First-principles data

compound, symmetry, method, result
delta-MoN, "P6_3mc, hexagonal", r2SCAN, volume of the conventional unit cell (16 atoms) 160.6 Å³
orthorhombic Al3Sc2P3S3, "Pmm2, orthorhombic", PET-OMat-S (machine-learned potential), volume of the conventional unit cell (Z = 1) 266.9 Å³